crystal & symmetry & system & theory & electronic heat capacity coefficient γ [mJ/(mol K²)] \\
\hline
Sc2FeCo3(10-10) & P63/mmc, hexagonal & 8.4 Å film & PBEsol+DMFT & 52.812 \\